DFT results

* Au2Sb3 in R-3m: r²SCAN formation energy per atom -0.01 eV atom⁻¹
* rhombohedral MgAl2Se4 in R-3m, #166: r2SCAN+rVV10 formation energy per atom -1.13 eV atom⁻¹